triclinic AlCl7Se in P1 | rVV10 | unit cell volume: 475.9 Å³ | number of formula units Z: 2
Ca2Zn3 in P-3m1 | PET-OMat-S (machine-learned potential) | unit cell volume (5 atoms): 132.5 Å³
triclinic Ir7MoN16 in P1 | HSEsol | unit cell volume: 214.1 Å³ | number of formula units Z: 1 | volume per atom: 8.920 Å³
cubic CoFeMg3Nb in F-43m | r²SCAN | unit cell volume (96 atoms): 1670 Å³ | volume per atom: 17.40 Å³